First-principles data

We ran r²SCAN on a random alloy of Ta0.25Cr0.75 (space group Im-3m) and found that its mixing energy is 156.1 meV/atom, its interaction parameter is 0.832 eV per shared site, its density is 9.79 g/cm³ and its volume above Vegard's law is 1.0 %.
When a random alloy of BaZr0.905Sn0.095O3 (space group Pm-3m) is calculated with r²SCAN, the mixing energy is -4.9 meV/atom, the interaction parameter is -0.285 eV per shared site, the density is 6.27 g/cm³ and the volume above Vegard's law is 0.0 %.
We ran r²SCAN on a random alloy of Sc0.25Bi0.75VO4 (space group I41/amd) and found that its mixing energy is 12.8 meV/atom, its interaction parameter is 0.411 eV per shared site, its density is 5.73 g/cm³ and its volume above Vegard's law is 0.2 %.